First-principles data

FeSi-type rhenium monosilicide was studied in HSEsol, where its cell volume V equals 105.9 Å³ and its number of atoms in the cell equals 8.
the Cu-Au-Sn compound Cu<sub>6</sub>AuSn in #123 was studied in SevenNet-l3i5 (machine-learned potential), where its unit cell volume equals 111.2 Å³, its number of atoms in the cell equals 8 and its volume per atom equals 13.90 Å³.
palladium ditelluride in #205 was studied in DFT (r2SCAN), where its unit cell volume equals 296.9 Å³ and its number of atoms in the cell equals 12.
Within DFT-PBEsol, AgBiF<sub>4</sub> (silver bismuth fluoride) in #123 is found to have a unit cell volume (6 atoms) of 89.97 Å³.
Within r²SCAN+rVV10, digallium pentatelluride in #12 is found to have a unit cell volume of 447.5 Å³ and a number of atoms in the cell of 14.
Within DFT (r2SCAN), Ba1 S2 Se4 Sr5 in #12 is found to have a volume of the unit cell of 736.6 Å³, a number of atoms in the cell of 24 and a volume per atom of 30.69 Å³.
Within vdW-DF-cx, As2 In5 Sb3 in #160 is found to have a cell volume V (hexagonal axes) of 988.8 Å³, a number of formula units Z of 3 and a volume per atom of 32.96 Å³.
the Nb-Pd-Pt compound Nb<sub>5</sub>Pd<sub>4</sub>Pt in #123 was studied in DFT (r2SCAN), where its unit-cell volume equals 161.0 Å³ and its number of formula units Z equals 1.